At the DFT (r2SCAN) level, tetragonal Al4AuCu [P4/mmm] shows a volume-normalised absorption cross-section of a small spherical particle in water over 400–700 nm of 16 μm²/μm³ and a volume-normalised absorption cross-section of a small spherical particle in water over 700–1350 nm of 4.8 μm²/μm³.
At the DFT (r2SCAN) level, orthorhombic ZnCu6Ni5 [Cmmm] shows a volume-normalised absorption cross-section of a small spherical particle in water over 400–700 nm of 19 μm²/μm³ and a volume-normalised absorption cross-section of a small spherical particle in water over 700–1350 nm of 4.2 μm²/μm³.